Computed values

Task: estimate the r2SCAN meta-GGA result for ScCo5P3 (Pnma).
Answer: field gradient Vzz (Sc) 0.80 ×10²¹ V/m², field gradient's asymmetry (Sc) 0.87, quadrupole coupling size (Sc) 4.27 MHz and highest NQR line (Sc) 0.840 MHz